Within r2SCAN meta-GGA, Ga2ZrO3 (Pc) is found to have a magnetic moment per formula unit of 0.00 μB.